Calculated properties

Task: estimate the r²SCAN+D4 result for hexagonal TiSbI$_3$Br$_4$ (#186).
Answer: total magnetic moment per formula unit 0.00 μB

Q: What does r2SCAN meta-GGA give for ScZrFe2RuAl (Cmc21)?
A: The total magnetic moment per formula unit is 0.00 μB.

Task: estimate the r²SCAN+U result for triclinic CoAlW$_2$O$_8$ (cobalt aluminum tungsten oxide) (#2).
Answer: total magnetic moment per formula unit 0.00 μB

Q: What does r²SCAN+U give for Sr2Fe2O5 (I-42m)?
A: The total magnetic moment per formula unit is 0.00 μB.

Q: What does DFT (PBEsol) give for orthorhombic intermetallic Fe$_2$Co$_3$Ni$_3$ (#69) (remark: another spin order may be lower)?
A: The total magnetic moment per formula unit is 11.87 μB.

Task: estimate the r2SCAN meta-GGA result for Fe2O (P-3m1) (remark: another spin order may be lower).
Answer: total magnetic moment per formula unit 6.79 μB

Task: estimate the DFT (PBEsol) result for Cr2B3 (Cmcm).
Answer: total magnetic moment per formula unit 0.00 μB

Q: What does r2SCAN meta-GGA give for tetragonal BaSrSc$_6$Ti$_2$Os$_6$Sb$_2$ (#129)?
A: The total magnetic moment per formula unit is 0.00 μB.

Q: What does LDA+U give for Bi2RuAlO6 (R-3) (remark: another spin order may be lower)?
A: The total magnetic moment per formula unit is 0.99 μB.

Task: estimate the r2SCAN meta-GGA result for rhombohedral intermetallic UPt$_3$ (#166).
Answer: total magnetic moment per formula unit 2.10 μB

Task: estimate the r2SCAN meta-GGA result for cubic Ba$_3$NF$_3$ (#221).
Answer: total magnetic moment per formula unit 0.00 μB

Q: What does r2SCAN meta-GGA give for hexagonal Mn$_3$FeSb$_4$ (manganese iron antimonide) (#194)?
A: The total magnetic moment per formula unit is 13.78 μB.

Task: estimate the r2SCAN meta-GGA result for hexagonal intermetallic Ti$_5$GaSn$_3$ (#193).
Answer: total magnetic moment per formula unit 0.00 μB

Q: What does r²SCAN+U give for monoclinic NaLiWF$_6$ (sodium lithium tungsten fluoride) (#15)?
A: The total magnetic moment per formula unit is 2.00 μB.

Q: What does DFT-LDA give for tetragonal intermetallic MnPdNi$_6$ (#123) (remark: another spin order may be lower)?
A: The total magnetic moment per formula unit is 6.52 μB.

Task: estimate the PBE+U result for monoclinic Sb$_2$Cr$_4$O$_{11}$ (#12) (remark: another spin order may be lower).
Answer: total magnetic moment per formula unit 8.01 μB